{"compound": "tetragonal Ac₃N₅P", "space_group": "No. 140", "method": "r²SCAN", "energy of formation [eV per atom]": -1.30}
{"compound": "hexagonal AlCoNd₃S₇", "space_group": "No. 173", "method": "r²SCAN", "hole mass (in the ab plane) [m_e]": 17, "hole mass (along c) [m_e]": 2.8}
{"compound": "tetragonal indium monofluoride (InF)", "space_group": "No. 129", "system": "valence-band holes", "method": "HSE06 with spin–orbit coupling", "Seebeck coefficient at 900 K (doping 1e+18 per cm³) [μV/K]": -23, "Seebeck coefficient at 900 K (doping 1e+19 per cm³) [μV/K]": -22, "Seebeck coefficient at 900 K (doping 1e+20 per cm³) [μV/K]": -21, "Seebeck coefficient at 900 K (doping 1e+21 per cm³) [μV/K]": 0}
{"compound": "orthorhombic RuSe₄Ta", "space_group": "No. 31", "method": "HSE", "sizes of the largest moments within atomic spheres (Ru) [μB]": 0.64}
{"compound": "ScP3O9", "space_group": "Cc", "method": "r²SCAN", "mean phonon frequency (Sc) [cm-1]": 288, "mean phonon frequency (P) [cm-1]": 648, "mean phonon frequency (O) [cm-1]": 527}
{"compound": "tetragonal PtSi₃Sr", "space_group": "No. 107", "method": "WC", "theoretical band gap [eV]": 0.00}
{"compound": "PtSTe/hafnium diselenide bilayer", "method": "r2SCAN+rVV10 with HSE06 band edges", "electron barrier from the lower sheet into the upper [eV]": 0.875}
{"compound": "orthorhombic Co₃Cu₄Sc₂", "space_group": "No. 69", "method": "r²SCAN", "energy of formation [eV per atom]": -0.22}
{"compound": "monoclinic C₁₄H₁₂N₂O₆", "space_group": "No. 14", "method": "r2SCAN+rVV10 shifted to the HSE06 gap", "refractive index at 589 nm (along b)": 1.69, "refractive index at 589 nm (at 9° from c)": 1.78, "refractive index at 589 nm (nearly perpendicular to the bc plane)": 2.30}
{"compound": "wurtzite GaN", "space_group": "P63mc", "system": "In on Ga's site next to interstitial N", "method": "HSE", "remark": "In_Ga–N_i(-1) is lower with its parts further apart", "transition level above valence band (0/-1) [eV]": 2.67, "transition level below conduction band (0/-1) [eV]": 0.53}
{"compound": "orthorhombic Ba₃Cl₂O₅W", "space_group": "No. 63", "method": "r²SCAN", "electron mass (along a) [m_e]": 1.6, "electron mass (along c) [m_e]": 2.1}
{"compound": "trigonal As₂PY₃", "space_group": "No. 164", "method": "r²SCAN", "resistivity times mean free path along worst axis [×10⁻¹⁶ Ω m²]": 101}